rev-vdW-DF2 predicts that Sn4SSe3 (Pm) has a unit cell volume of 212.8 Å³ and a number of formula units Z of 1.

revPBE+D3(BJ) predicts that selenium disulphide (SeS2) (C2) (remark: doubtful: it relaxed to a cell whose proportions differ from the given one's by over 8%) has a cell volume of 130.2 Å³ and a number of atoms in the cell of 6.

DFT (r2SCAN) predicts that MgCoSi (Cmcm) has a volume of the unit cell (24 atoms) of 313.7 Å³ and a volume per atom of 13.07 Å³.

r2SCAN+U predicts that Pb2V3O9 (Cc) has a unit cell volume (56 atoms) of 766.1 Å³.

DFT (r2SCAN) gives Y2Si2O7 (Fd-3m) a unit cell volume (Z = 8) of 889.7 Å³.

DFT (PBE) gives PNbSe4 (Cmmm) a unit cell volume of 282.6 Å³ and a number of atoms in the cell of 12.

PET-MAD-S 1.6+D3(BJ) (machine-learned potential) predicts that In4Se3S (P3m1) has a volume of the conventional unit cell of 227.8 Å³ and a number of atoms in the cell of 8.

DFT (r2SCAN) predicts that TaNb10 (C2/m) has a cell volume (22 atoms) of 396.3 Å³.

BKS (force field) predicts that β-cristobalite silicon(IV) oxide (I-42d) has a conventional cell volume of 203.1 Å³ and a number of atoms in the cell of 12.

DFT (PBEsol) predicts that GaVC2 (R3m) (remark: doubtful) has a cell volume V (hexagonal axes) of 145.3 Å³ and a number of atoms in the cell of 12.

MACE-MPA-0 (machine-learned potential) gives ZrHg (P4/mmm) a cell volume (2 atoms) of 43.03 Å³.

PET-OMat-S (machine-learned potential) gives TaAlN (P4/nmm) a unit-cell volume of 80.44 Å³ and a number of formula units Z of 2.

DFT (r2SCAN) predicts that Mn5Si3-type pentatitanium trisilicide has a unit cell volume of 245.4 Å³ and a number of atoms in the cell of 16.

DFT (r2SCAN) gives Ca6AlGaO2 (Fm-3m) a unit cell volume of 888.6 Å³ and a number of formula units Z of 4.

DFT (r2SCAN) gives LaPt4Sn (F-43m) a unit cell volume (Z = 4) of 458.2 Å³.

DFT (PBEsol) gives B2 ScAg (Pm-3m) a unit cell volume of 38.72 Å³ and a number of formula units Z of 1.